Calculated properties

Calculations on Pd3Tl2Se2 in R-3m, rhombohedral with r2SCAN yield an energy above the convex hull of 0.0 meV per atom, a cohesion energy of 3.47 eV/atom, a density of states at the Fermi energy of 0.50 per eV per atom, an unrenormalised electronic heat capacity coefficient of 8.26 mJ/(mol K²), a density of 9.88 g/cm^3 and an E_form (SOC) of -0.381 eV/atom.
With r2SCAN, we obtain for SrMg2IrGa in P4/mmm, tetragonal an energy above the convex hull of 35 meV per atom, a cohesion energy of 3.44 eV/atom, a density of states at the Fermi energy of 0.31 per eV per atom, an unrenormalised electronic heat capacity coefficient of 3.65 mJ/(mol K²), a density of 5.45 g/cm^3 and an E_form (SOC) of -0.400 eV/atom.
With r2SCAN, we obtain for La6Ga2Ge in Immm an energy above the convex hull of 88 meV per atom, a cohesion energy of 4.18 eV/atom, a density of states at the Fermi energy of 0.87 per eV per atom, an unrenormalised electronic heat capacity coefficient of 18.45 mJ/(mol K²) and a density of 6.20 g/cm^3.
With r2SCAN, we obtain for Co8N in Fm-3m, cubic an energy above the convex hull of 86 meV per atom, a cohesion energy of 4.65 eV/atom, a density of states at the Fermi energy of 0.77 per eV per atom, an unrenormalised electronic heat capacity coefficient of 16.38 mJ/(mol K²) and a density of 8.75 g/cm^3.
With r2SCAN, we obtain for Ca2Rh5Ga2Sn in P4/mbm, tetragonal an energy above the convex hull of 0.0 meV per atom, a cohesion energy of 4.70 eV/atom, a density of states at the Fermi energy of 0.31 per eV per atom, an unrenormalised electronic heat capacity coefficient of 7.2 mJ/(mol K²), a density of 8.31 g/cm^3 and an E_form (SOC) of -0.664 eV/atom.
With r2SCAN, we obtain for Ca12MgPd5 in Immm, orthorhombic an energy above the convex hull of 48 meV per atom, a cohesion energy of 3.05 eV/atom, a density of states at the Fermi energy of 0.66 per eV per atom, an unrenormalised electronic heat capacity coefficient of 28.1 mJ/(mol K²) and a density of 3.23 g/cm^3.
Calculations on Gd2Co7-type Th2Fe7 with r2SCAN yield an energy above the convex hull of 35 meV per atom, a cohesion energy of 4.91 eV/atom, a density of states at the Fermi energy of 0.76 per eV per atom, an unrenormalised electronic heat capacity coefficient of 16.20 mJ/(mol K²), a density of 9.86 g/cm^3 and an E_form (SOC) of 0.018 eV/atom.
With r2SCAN, we obtain for Pd6SiBi2 in Immm, orthorhombic an energy above the convex hull of 91 meV per atom, a cohesion energy of 4.09 eV/atom, a density of states at the Fermi energy of 0.33 per eV per atom, an unrenormalised electronic heat capacity coefficient of 7.11 mJ/(mol K²), a density of 10.64 g/cm^3 and an E_form (SOC) of -0.298 eV/atom.
Calculations on Ba2PtPuO6 in C2/m with r2SCAN+U yield an energy above the convex hull of 72 meV per atom, a density of states at the Fermi energy of 0.08 per eV per atom, an unrenormalised electronic heat capacity coefficient of 2.0 mJ/(mol K²), a density of 8.12 g/cm^3 and a DOS at EF with SOC of 0.11 per eV per atom.
Calculations on NiRhO4 in P2/m with r2SCAN+U yield an energy above the convex hull of 91 meV per atom, a density of states at the Fermi energy of 0.45 per eV per atom, an unrenormalised electronic heat capacity coefficient of 6.42 mJ/(mol K²) and a density of 6.39 g/cm^3.
With r2SCAN, we obtain for W2RhIr2B5 in Imm2, orthorhombic an energy above the convex hull of 12 meV per atom, a cohesion energy of 7.03 eV/atom, a density of states at the Fermi energy of 0.29 per eV per atom, an unrenormalised electronic heat capacity coefficient of 6.8 mJ/(mol K²), a density of 14.27 g/cm^3 and an E_form (SOC) of -0.364 eV/atom.
With r2SCAN, we obtain for Na2HfReO6 in I4/m, tetragonal an energy above the convex hull of 37 meV per atom, a cohesion energy of 5.77 eV/atom, a density of states at the Fermi energy of 0.24 per eV per atom, an unrenormalised electronic heat capacity coefficient of 5.7 mJ/(mol K²), a density of 7.05 g/cm^3 and an E_form (SOC) of -2.452 eV/atom.
Calculations on La3Mg3Ir2In in P-62m, hexagonal with r2SCAN yield an energy above the convex hull of 65 meV per atom, a cohesion energy of 4.28 eV/atom, a density of states at the Fermi energy of 0.67 per eV per atom, an unrenormalised electronic heat capacity coefficient of 14.31 mJ/(mol K²), a density of 7.58 g/cm^3 and an E_form (SOC) of -0.541 eV/atom.
With r2SCAN, we obtain for Mg3InSn4 in P4/mmm, tetragonal an energy above the convex hull of 127 meV per atom, a cohesion energy of 2.59 eV/atom, a density of states at the Fermi energy of 0.45 per eV per atom, an unrenormalised electronic heat capacity coefficient of 8.48 mJ/(mol K²), a density of 5.64 g/cm^3 and an E_form (SOC) of -0.018 eV/atom.
With r2SCAN+U, we obtain for Ag2CrH2F8 in C2/m an energy above the convex hull of 5 meV per atom, a density of states at the Fermi energy of 0.26 per eV per atom, an unrenormalised electronic heat capacity coefficient of 8.1 mJ/(mol K²) and a density of 4.69 g/cm^3.
Calculations on Sr4BiSbN in Cmcm, orthorhombic with r2SCAN+rVV10 yield an energy above the convex hull of 61 meV per atom, a cohesion energy of 3.64 eV/atom, a density of states at the Fermi energy of 0.52 per eV per atom, an unrenormalised electronic heat capacity coefficient of 8.61 mJ/(mol K²), a density of 5.25 g/cm^3 and an E_form (SOC) of -1.086 eV/atom.
Calculations on Au5GeBi2 in Cm, monoclinic with r2SCAN yield an energy above the convex hull of 64 meV per atom, a cohesion energy of 3.14 eV/atom, a density of states at the Fermi energy of 0.31 per eV per atom, an unrenormalised electronic heat capacity coefficient of 5.92 mJ/(mol K²), a density of 14.36 g/cm^3 and an E_form (SOC) of 0.088 eV/atom.
Calculations on Ta4NbRh5 in P4/mmm with r2SCAN yield an energy above the convex hull of 27 meV per atom, a cohesion energy of 7.04 eV/atom, a density of states at the Fermi energy of 0.71 per eV per atom, an unrenormalised electronic heat capacity coefficient of 16.8 mJ/(mol K²), a density of 14.15 g/cm^3 and an E_form (SOC) of -0.494 eV/atom.
With r2SCAN, we obtain for SrFePu2N4 in Cmcm an energy above the convex hull of 1 meV per atom, a cohesion energy of 5.15 eV/atom, a density of states at the Fermi energy of 0.36 per eV per atom, an unrenormalised electronic heat capacity coefficient of 6.80 mJ/(mol K²), a density of 9.58 g/cm^3 and an E_form (SOC) of -1.174 eV/atom.
Calculations on Ba5Al5Si in P-6m2 with r2SCAN yield an energy above the convex hull of 14 meV per atom, a cohesion energy of 3.31 eV/atom, a density of states at the Fermi energy of 0.30 per eV per atom, an unrenormalised electronic heat capacity coefficient of 7.8 mJ/(mol K²) and a density of 4.09 g/cm^3.
With r2SCAN, we obtain for Pt5ZnGa2 in Cmmm, orthorhombic an energy above the convex hull of 2 meV per atom, a cohesion energy of 5.03 eV/atom, a density of states at the Fermi energy of 0.14 per eV per atom, an unrenormalised electronic heat capacity coefficient of 2.56 mJ/(mol K²), a density of 16.68 g/cm^3 and an E_form (SOC) of -0.552 eV/atom.
With r2SCAN, we obtain for La2NiAgZn in P21/m an energy above the convex hull of 4 meV per atom, a cohesion energy of 3.69 eV/atom, a density of states at the Fermi energy of 0.85 per eV per atom, an unrenormalised electronic heat capacity coefficient of 10.05 mJ/(mol K²) and a density of 7.19 g/cm^3.
Calculations on Ti6ZnGe3 in Cmcm, orthorhombic with r2SCAN yield an energy above the convex hull of 82 meV per atom, a cohesion energy of 4.69 eV/atom, a density of states at the Fermi energy of 0.50 per eV per atom, an unrenormalised electronic heat capacity coefficient of 11.9 mJ/(mol K²) and a density of 5.88 g/cm^3.
Calculations on Au4Ga3 in I4/mmm with r2SCAN yield an energy above the convex hull of 59 meV per atom, a cohesion energy of 3.31 eV/atom, a density of states at the Fermi energy of 0.21 per eV per atom, an unrenormalised electronic heat capacity coefficient of 3.50 mJ/(mol K²), a density of 13.63 g/cm^3 and an E_form (SOC) of -0.145 eV/atom.
With r2SCAN, we obtain for Ir2ZnGa2 in P4/mbm an energy above the convex hull of 66 meV per atom, a cohesion energy of 4.66 eV/atom, a density of states at the Fermi energy of 0.26 per eV per atom, an unrenormalised electronic heat capacity coefficient of 3.05 mJ/(mol K²), a density of 13.16 g/cm^3 and an E_form (SOC) of -0.357 eV/atom.
Calculations on Nb6NiGa in Pm-3 with r2SCAN yield an energy above the convex hull of 63 meV per atom, a cohesion energy of 5.90 eV/atom, a density of states at the Fermi energy of 0.95 per eV per atom, an unrenormalised electronic heat capacity coefficient of 17.84 mJ/(mol K²) and a density of 8.50 g/cm^3.
With r2SCAN, we obtain for Mg2Zn2In in Cmmm, orthorhombic an energy above the convex hull of 56 meV per atom, a cohesion energy of 1.85 eV/atom, a density of states at the Fermi energy of 0.32 per eV per atom, an unrenormalised electronic heat capacity coefficient of 3.85 mJ/(mol K²) and a density of 5.12 g/cm^3.
Calculations on HfZr3BN3 in Pm-3m, cubic with r2SCAN yield an energy above the convex hull of 46 meV per atom, a cohesion energy of 7.15 eV/atom, a density of states at the Fermi energy of 0.29 per eV per atom, an unrenormalised electronic heat capacity coefficient of 5.44 mJ/(mol K²), a density of 8.39 g/cm^3 and an E_form (SOC) of -1.646 eV/atom.
Calculations on Sc2FeRu5Si2 in P4/mbm, tetragonal with r2SCAN yield an energy above the convex hull of 19 meV per atom, a cohesion energy of 5.94 eV/atom, a density of states at the Fermi energy of 0.59 per eV per atom, an unrenormalised electronic heat capacity coefficient of 14.0 mJ/(mol K²) and a density of 8.00 g/cm^3.
Calculations on ordered Zr0.5Ti0.5NiCuAl in P-4m2, tetragonal with r2SCAN yield an energy above the convex hull of 20 meV per atom, a cohesion energy of 4.83 eV/atom, a density of states at the Fermi energy of 0.45 per eV per atom, an unrenormalised electronic heat capacity coefficient of 4.20 mJ/(mol K²) and a density of 6.63 g/cm^3.
Calculations on V6MoIr in Amm2, orthorhombic with r2SCAN yield an energy above the convex hull of 4 meV per atom, a cohesion energy of 5.42 eV/atom, a density of states at the Fermi energy of 0.77 per eV per atom, an unrenormalised electronic heat capacity coefficient of 14.48 mJ/(mol K²), a density of 9.14 g/cm^3 and an E_form (SOC) of -0.329 eV/atom.
With r2SCAN, we obtain for MnIrGe2 in P2_1, monoclinic an energy above the convex hull of 172 meV per atom, a cohesion energy of 4.67 eV/atom, a density of states at the Fermi energy of 0.43 per eV per atom, an unrenormalised electronic heat capacity coefficient of 4.04 mJ/(mol K²), a density of 11.16 g/cm^3 and an E_form (SOC) of -0.131 eV/atom.